{"formula": "MgSr2Ge2O7", "sg": "No. 113", "xc": "r2SCAN", "cell volume (24 atoms) [Å³]": 355.4}
{"formula": "Hg2Zn3SeTe4", "sg": "Cm", "xc": "PBEsol", "cell volume (20 atoms) [Å³]": 587.8}
{"formula": "Al2GaFeMg2O8", "sg": "No. 44", "xc": "r2SCAN+U", "cell volume [Å³]": 273.6, "number of atoms in the cell": 28}
{"formula": "fcc Au", "xc": "PBE", "cell volume [Å³]": 71.87, "number of atoms in the cell": 4}
{"formula": "SbGaP2", "sg": "No. 156", "xc": "PET-MAD-S 1.6 (machine-learned potential)", "remark": "doubtful: it relaxed to a cell whose proportions differ from the given one's by over 8%", "cell volume [Å³]": 206.4, "number of formula units Z": 2}
{"formula": "Hg2FI", "sg": "No. 107", "xc": "SevenNet-0 (machine-learned potential)", "cell volume [Å³]": 252.3, "number of atoms in the cell": 8}
{"formula": "CuPt2Mg3", "sg": "No. 123", "xc": "r2SCAN", "cell volume [Å³]": 92.20, "number of formula units Z": 1}
{"formula": "Co2KF6", "sg": "No. 216", "xc": "HSE06", "cell volume (36 atoms) [Å³]": 499.0, "volume per atom [Å³]": 13.86}
{"formula": "Sn2Ga3NiY3", "sg": "No. 189", "xc": "SevenNet-0 (machine-learned potential)", "cell volume (9 atoms) [Å³]": 193.9}
{"formula": "FeB-type LaSi", "xc": "PBE", "cell volume [Å³]": 205.4, "number of atoms in the cell": 8}
{"formula": "TiClI3", "sg": "No. 186", "xc": "LDA", "cell volume [Å³]": 364.2, "number of formula units Z": 2}
{"formula": "Ru3Te5", "sg": "P21/c", "xc": "r2SCAN+rVV10", "cell volume (Z = 4) [Å³]": 713.0}